With r²SCAN, we obtain for tetragonal ordered Hg0.5Zn0.5O in I-42d, no. 122 an electric field gradient V_zz at Zn of -0.32 ×10²¹ V/m², a Zn quadrupolar asymmetry parameter η_Q of 0.00, an absolute value of the nuclear quadrupole coupling constant of zinc of 0.952 MHz, a highest-frequency Zn NQR line of 0.286 MHz, an electric field gradient V_zz at O of -1.85 ×10²¹ V/m² and an O quadrupolar asymmetry parameter η_Q of 0.19.

With r²SCAN, we obtain for hexagonal YFeNi4 in P-6m2, no. 187 an electric field gradient V_zz at Y of 5.68 ×10²¹ V/m², an Y quadrupolar asymmetry parameter η_Q of 0.00, an electric field gradient V_zz at Fe of -8.65 ×10²¹ V/m² and a Fe quadrupolar asymmetry parameter η_Q of 0.00.

With r²SCAN, we obtain for monoclinic MnIr5 in Cm, no. 8 an electric field gradient V_zz at Mn of 2.51 ×10²¹ V/m², a Mn quadrupolar asymmetry parameter η_Q of 0.16, an absolute value of the nuclear quadrupole coupling constant of manganese of 20.1 MHz and a highest-frequency Mn NQR line of 5.98 MHz.

With r²SCAN, we obtain for orthorhombic MgPd8Sb2 in Immm, no. 71 an electric field gradient V_zz at Mg of 0.10 ×10²¹ V/m², a Mg quadrupolar asymmetry parameter η_Q of 0.31, an absolute value of the nuclear quadrupole coupling constant of magnesium of 0.498 MHz, a highest-frequency Mg NQR line of 0.147 MHz, an electric field gradient V_zz at Sb of 3.20 ×10²¹ V/m² and a Sb quadrupolar asymmetry parameter η_Q of 0.90.

With r²SCAN, we obtain for AgBiOF2 in Cmcm an electric field gradient V_zz at Ag of -16.3 ×10²¹ V/m², an Ag quadrupolar asymmetry parameter η_Q of 0.03, an electric field gradient V_zz at Bi of 32.9 ×10²¹ V/m², a Bi quadrupolar asymmetry parameter η_Q of 0.10, an absolute value of the nuclear quadrupole coupling constant of bismuth of 336 MHz and a highest-frequency Bi NQR line of 55.9 MHz.

Calculations on triclinic CuMg2(PO4)2 in P-1, no. 2 with r2SCAN+U yield an electric field gradient V_zz at Cu of -11.2 ×10²¹ V/m², a Cu quadrupolar asymmetry parameter η_Q of 0.03, an absolute value of the nuclear quadrupole coupling constant of copper of 59.6 MHz, a highest-frequency Cu NQR line of 29.8 MHz, an electric field gradient V_zz at Mg of 1.13 ×10²¹ V/m² and a Mg quadrupolar asymmetry parameter η_Q of 0.25.

With r2SCAN+rVV10, we obtain for monoclinic BaSn5Te6 in C2/m, no. 12 an electric field gradient V_zz at Ba of -1.05 ×10²¹ V/m², a Ba quadrupolar asymmetry parameter η_Q of 0.11, an absolute value of the nuclear quadrupole coupling constant of barium of 6.01 MHz and a highest-frequency Ba NQR line of 3.01 MHz.

With r2SCAN+rVV10, we obtain for rhombohedral FrCmSe2 in R-3m, no. 166 an electric field gradient V_zz at Fr of -36.2 ×10²¹ V/m², a Fr quadrupolar asymmetry parameter η_Q of 0.00, an electric field gradient V_zz at Se of -0.19 ×10²¹ V/m² and a Se quadrupolar asymmetry parameter η_Q of 0.28.

With r²SCAN, we obtain for cubic Laves phase CuBe2 an electric field gradient V_zz at Cu of 0.00 ×10²¹ V/m², an electric field gradient V_zz at Be of -0.36 ×10²¹ V/m², a Be quadrupolar asymmetry parameter η_Q of 0.00, an absolute value of the nuclear quadrupole coupling constant of beryllium of 0.460 MHz and a highest-frequency Be NQR line of 0.230 MHz.

Calculations on monoclinic MgVF6 in C2, no. 5 with r2SCAN+U yield an electric field gradient V_zz at Mg of 0.57 ×10²¹ V/m², a Mg quadrupolar asymmetry parameter η_Q of 0.92, an absolute value of the nuclear quadrupole coupling constant of magnesium of 2.75 MHz, a highest-frequency Mg NQR line of 0.736 MHz, an electric field gradient V_zz at V of 10.6 ×10²¹ V/m² and a V quadrupolar asymmetry parameter η_Q of 0.04.

With r2SCAN+rVV10, we obtain for trigonal La4S2Br3 in P-3m1, no. 164 an electric field gradient V_zz at S of 0.60 ×10²¹ V/m², a S quadrupolar asymmetry parameter η_Q of 0.00, an absolute value of the nuclear quadrupole coupling constant of sulfur of 1.01 MHz and a highest-frequency S NQR line of 0.506 MHz.

With r2SCAN+rVV10, we obtain for rhombohedral AuRhTe2 in R-3m, no. 166 an electric field gradient V_zz at Rh of 6.90 ×10²¹ V/m², a Rh quadrupolar asymmetry parameter η_Q of 0.00, an electric field gradient V_zz at Te of 10.1 ×10²¹ V/m² and a Te quadrupolar asymmetry parameter η_Q of 0.00.

With r²SCAN, we obtain for hexagonal HfNi2Zn3 in P6/mmm, no. 191 an electric field gradient V_zz at Hf of 28.3 ×10²¹ V/m², a Hf quadrupolar asymmetry parameter η_Q of 0.00, an absolute value of the nuclear quadrupole coupling constant of hafnium of 2308 MHz, a highest-frequency Hf NQR line of 495 MHz, an electric field gradient V_zz at Ni of 1.65 ×10²¹ V/m² and a Ni quadrupolar asymmetry parameter η_Q of 0.00.

Calculations on orthorhombic Cs2MnTiSe4 in Fddd, no. 70 with r2SCAN+rVV10 yield an electric field gradient V_zz at Se of 4.82 ×10²¹ V/m² and a Se quadrupolar asymmetry parameter η_Q of 0.19.

With r2SCAN+U+rVV10, we obtain for triclinic K2FeBr4 in P-1, no. 2 an electric field gradient V_zz at Fe of 19.5 ×10²¹ V/m² and a Fe quadrupolar asymmetry parameter η_Q of 0.04.

With r²SCAN, we obtain for Hf6FeGe2 in P-62m an electric field gradient V_zz at Fe of 2.65 ×10²¹ V/m², a Fe quadrupolar asymmetry parameter η_Q of 0.00, an electric field gradient V_zz at Ge of 2.87 ×10²¹ V/m², a Ge quadrupolar asymmetry parameter η_Q of 0.00, an absolute value of the nuclear quadrupole coupling constant of germanium of 13.6 MHz and a highest-frequency Ge NQR line of 2.27 MHz.